Computed values

* CuPtCl$_5$ (copper platinum chloride) (C2/c): r2SCAN+U+rVV10 spectral reflectance R(λ) at 450 nm 24 %, spectral reflectance R(λ) at 550 nm 28 %, spectral reflectance R(λ) at 633 nm 27 %, spectral reflectance R(λ) at 650 nm 27 %
* AuCo2FeN (P4/mmm, no. 123): r²SCAN magnitude of the spin contribution to the iron magnetic moment in the presence of SOC 2.71 μB, magnitude of the spin contribution to the cobalt magnetic moment in the presence of SOC 1.54 μB, net spin moment μ$_S$ from a spin-orbit calculation 6.10 μB per formula unit